## Fe1 Ir5 Nb2 in #38
r2SCAN results
abs(m_spin) on Fe (SOC): 2.81 μB